Computed values

AuZn₅ intermetallic (P2₁/m), -1.5% equibiaxial strain in (010) by r2SCAN → density of states within about 0.4 eV of the Fermi energy 0.245 states/eV per atom, E_strain 3.594 meV/atom, mean in-plane stress (negative in compression) -1.895 GPa
delta-AuSn (P63/mmc), Pd substituting for Sn, 12.5% Pd by PBEsol → density of states within about 0.4 eV of the Fermi energy 0.390 states/eV per atom
HfRh2AsP (P3m1), 1 + 1 superlattice by TPSS → density of states within about 0.4 eV of the Fermi energy 0.526 states/eV per atom
Re2 S5 Te3 W2 (P3m1), -1% equibiaxial strain in (0001) by LDA → density of states within about 0.4 eV of the Fermi energy 0.333 states/eV per atom
Cu1 Ga1 Mg3 Y3 Zn1 (P3) by LDA → density of states within about 0.4 eV of the Fermi energy 0.792 states/eV per atom
PdCu₆ intermetallic (P4/mmm) by optPBE-vdW → density of states within about 0.4 eV of the Fermi energy 0.299 states/eV per atom
SrCa₃Pd₄Ag₄ intermetallic (Pmm2) by r2SCAN → density of states within about 0.4 eV of the Fermi energy 0.333 states/eV per atom, Hill-averaged shear modulus GH 30.71 GPa, isotropic Young's modulus in the Voigt–Reuss–Hill (VRH) scheme 81.58 GPa, ΔH_mix relative to CaPdAg (Imma) and SrPdAg (Imma) 1.834 meV/atom, Poisson's ratio (Hill) 0.328, vL (polycrystal) 4.093 km/s
Sc₂Ru intermetallic (P4/mmm) by PBEsol → density of states within about 0.4 eV of the Fermi energy 0.924 states/eV per atom
Sc₃In₅ intermetallic (Cmmm) by optPBE-vdW → density of states within about 0.4 eV of the Fermi energy 0.656 states/eV per atom
HfPtNiZn intermetallic (F-43m), point defect Ti_Hf, dopant: Ti, 12.5% by r2SCAN → density of states within about 0.4 eV of the Fermi energy 0.584 states/eV per atom
nickel gold oxide Ni₃AuO (Pm-3m) by HISS → density of states within about 0.4 eV of the Fermi energy 0.379 states/eV per atom
zirconium vanadium telluride Zr₆VTe₂ (P-62m), point defect Br_Te, dopant: Br, 16.7% by r2SCAN → density of states within about 0.4 eV of the Fermi energy 0.852 states/eV per atom
Y₂VIr₃ intermetallic (R-3m), neutral point defect Y_V, 24-atom host supercell by HSE06 → density of states within about 0.4 eV of the Fermi energy 0.429 states/eV per atom
In12SnBi3 (P4/mmm), neutral In vacancy (site 1 of 5), 32-atom cell by r2SCAN (remark: doubtful: it relaxed to a cell whose proportions differ from the given one's by over 8%) → density of states within about 0.4 eV of the Fermi energy 0.431 states/eV per atom
barium silver bismuth phosphide BaAg₂BiP (P4/nmm) by mBEEF → density of states within about 0.4 eV of the Fermi energy 0.236 states/eV per atom
titanium gallium nitride Ti₃GaN₂ (P6₃/mmc), external pressure of 7.5 GPa by HSE06 → density of states within about 0.4 eV of the Fermi energy 0.371 states/eV per atom
MoPd₉Ag₂ intermetallic (P4/mmm), neutral point defect Oᵢ, 24-atom host supercell by BLYP → density of states within about 0.4 eV of the Fermi energy 0.828 states/eV per atom
Ta₅Cu intermetallic (P-1) by r2SCAN → density of states within about 0.4 eV of the Fermi energy 0.821 states/eV per atom
cadmium scandium oxide CdSc₂O (R-3m) by AM05 → density of states within about 0.4 eV of the Fermi energy 0.604 states/eV per atom
CaPt₃Al₂ intermetallic (P6/mmm) by r2SCAN+rVV10 → density of states within about 0.4 eV of the Fermi energy 0.278 states/eV per atom
C6 Mo3 Si2 Ti1 (P3m1), point defect Nb_Ti, 1/4 substitution by HSE06 → density of states within about 0.4 eV of the Fermi energy 0.313 states/eV per atom
YPt₉Ga₂ intermetallic (P4/mmm), neutral point defect V_Pt (site 1 of 4), 24-atom host supercell by HSE06 → density of states within about 0.4 eV of the Fermi energy 0.443 states/eV per atom
ordered W₀.₇₅Mo₀.₂₅Mn₂ (P3m1) by HSE12 → density of states within about 0.4 eV of the Fermi energy 0.705 states/eV per atom
In₉SnBi₂ intermetallic (P4/mmm), (001)-plane biaxial strain: +1%, cell clamped out of plane by LDA → density of states within about 0.4 eV of the Fermi energy 0.505 states/eV per atom